Computed values

Within DFT (PBEsol), Ti5MoCu4 [P4/mmm, #123] is found to have a unit-cell volume of 143.2 Å³ and a number of formula units Z of 1. ZnBe2Te3 [Cmc21, #36] was studied in HSE06 hybrid DFT, where its unit-cell volume equals 584.4 Å³ and its number of formula units Z equals 4. Within DFT (PBEsol), SnSi3O8 [Fmm2, #42] is found to have a unit cell volume of 962.8 Å³, a number of atoms in the cell of 48 and a volume per atom of 20.06 Å³. Sb2Te2S [P-3m1, #164] was studied in r2SCAN+rVV10, where its unit cell volume equals 151.1 Å³, its number of atoms in the cell equals 5 and its volume per atom equals 30.22 Å³. Within DFT (PBEsol), LaIrPb2 [Cmcm, #63] is found to have a volume of the conventional unit cell of 422.3 Å³, a number of formula units Z of 4 and a volume per atom of 26.39 Å³. CaPdIn4 [Cmcm] was studied in r2SCAN meta-GGA, where its cell volume V (24 atoms) equals 566.9 Å³. Within DFT (PBE), Cr2Fe3Ge2 [R3m] is found to have a unit cell volume (hexagonal axes) of 261.4 Å³ and a number of atoms in the cell of 21. Within r2SCAN meta-GGA, TlSc3Zr2N4 [P63/mmc, #194] is found to have a cell volume V of 276.6 Å³ and a number of formula units Z of 2. Within PBE+D3(BJ), CuInO2 (copper indium oxide) [P4mm, #99] is found to have a cell volume V (Z = 1) of 48.58 Å³. BaCuSbSe3 [P21/m, #11] was studied in PET-MAD-S 1.6 (machine-learned potential), where its conventional cell volume (12 atoms) equals 330.9 Å³. Within r2SCAN meta-GGA, Sr7PbMn4Sb4O24 [I-4, #82] is found to have a unit cell volume (Z = 2) of 1000 Å³. Within DFT (PBEsol), Pt4AuCu [P4/mmm, #123] is found to have a unit cell volume (Z = 1) of 88.52 Å³. BaMn2As2 [I4/mmm] was studied in PET-OMat-S (machine-learned potential) (remark: not the ground state), where its unit cell volume equals 202.2 Å³ and its number of atoms in the cell equals 10. cubic strontium ferrate(IV) was studied in WC, where its unit cell volume (Z = 1) equals 55.05 Å³. Within HSE06 hybrid DFT, Ca2ScTaO6 [P4/mmm, #123] is found to have a cell volume of 128.4 Å³ and a number of formula units Z of 1. Within PET-MAD-S 1.6 (machine-learned potential), Ge4S5TeSe2 [Cm] is found to have a unit cell volume of 515.2 Å³ and a number of formula units Z of 2. SrTiO3 (strontium titanate) [P4mm, #99] was studied in MACE-MPA-0 (machine-learned potential), where its cell volume V equals 61.72 Å³ and its number of formula units Z equals 1. Cd4ZnTe5 [I-4, #82] was studied in PET-OMAD-S (machine-learned potential), where its cell volume V equals 657.6 Å³ and its number of formula units Z equals 2. Within optB88-vdW, Ba2SnO4 (barium orthostannate) [Fddd, #70] is found to have a cell volume V (Z = 8) of 1133 Å³. FeSbO4 (iron antimonate) [I41md, #109] was studied in r2SCAN meta-GGA, where its cell volume V equals 259.4 Å³ and its number of atoms in the cell equals 24. VTi3C4 [I4/mmm, #139] was studied in r2SCAN+SOC, where its unit-cell volume equals 156.7 Å³ and its number of atoms in the cell equals 16. CaMg2Mn2(CN2)5 [C2/m, #12] was studied in r2SCAN+rVV10, where its unit-cell volume equals 461.6 Å³, its number of formula units Z equals 2 and its volume per atom equals 11.54 Å³. PdHg2 [P4/mmm, #123] was studied in r2SCAN meta-GGA, where its unit cell volume (Z = 1) equals 66.84 Å³. antifluorite lithium selenide was studied in SCAN, where its volume of the conventional unit cell equals 215.4 Å³, its number of atoms in the cell equals 12 and its volume per atom equals 17.95 Å³. Within mBEEF, TaNiTi2 [P4/mmm, #123] is found to have a volume of the conventional unit cell of 60.91 Å³ and a number of formula units Z of 1. Ag2PdO2 [Immm, #71] was studied in SCAN, where its cell volume V equals 135.5 Å³, its number of formula units Z equals 2 and its volume per atom equals 13.55 Å³. Be4GeTe5 [P63mc, #186] was studied in r2SCAN+rVV10, where its unit cell volume equals 470.8 Å³, its number of atoms in the cell equals 20 and its volume per atom equals 23.54 Å³. monoclinic sodium carbonate was studied in vdW-DF-cx, where its volume of the conventional unit cell (24 atoms) equals 280.4 Å³ and its volume per atom equals 11.68 Å³. Within DFT (PBEsol), Ni2RuCuAl2 [P-4m2] is found to have a unit-cell volume (Z = 1) of 88.30 Å³ and a volume per atom of 14.72 Å³. C6F6 [P21/c, #14] was studied in r2SCAN+D3(BJ)-ATM, where its conventional cell volume (Z = 2) equals 287.4 Å³. LaAuZn2 [Cmcm, #63] was studied in DFT (PBEsol), where its cell volume (Z = 4) equals 317.6 Å³ and its volume per atom equals 19.85 Å³. Ti6Y2N [P-3m1, #164] was studied in DFT (PBEsol), where its unit cell volume equals 163.8 Å³, its number of atoms in the cell equals 9 and its volume per atom equals 18.20 Å³.